Simulation summary

At the r2SCAN+rVV10 level, the sodium thallium strontium bromide NaTl2SrBr5 (Cmc2_1) shows a calculated SOC-corrected minimum direct gap of 3.30 eV. According to r2SCAN+rVV10, C3Cl2O3Os (C2/m) has a calculated SOC-corrected minimum direct gap of 3.05 eV. At the r2SCAN level, Rb2CeU3O12 (R-3m) shows a calculated SOC-corrected minimum direct gap of 1.77 eV. According to r2SCAN, Hg2AsP2Cl (C2/c) has a calculated SOC-corrected minimum direct gap of 1.64 eV. According to r2SCAN+rVV10, the lithium strontium thorium chloride Li2SrThCl8 (P2/m) has a calculated SOC-corrected minimum direct gap of 4.47 eV. According to r2SCAN, KNaO3Te (P-3) has a calculated SOC-corrected minimum direct gap of 4.16 eV. According to r2SCAN+rVV10, cubic AgBr6Cs2Sb has a calculated SOC-corrected minimum direct gap of 2.15 eV. At the r2SCAN level, the lithium calcium uranium sulfide Li2Ca2US6 (C2/m) shows a calculated SOC-corrected minimum direct gap of 1.11 eV. At the r2SCAN+rVV10 level, F2I2PbRb2 (I4/mmm) shows a calculated SOC-corrected minimum direct gap of 2.47 eV. According to r2SCAN, InSbO4 (P21/c) has a calculated SOC-corrected minimum direct gap of 1.91 eV. According to r2SCAN+rVV10, ordered MoTe1.5Se0.5 (P-6m2) has a calculated SOC-corrected minimum direct gap of 0.24 eV. At the r2SCAN+rVV10 level, AsBrHg3Se4 (P6_3mc) shows a calculated SOC-corrected minimum direct gap of 1.56 eV.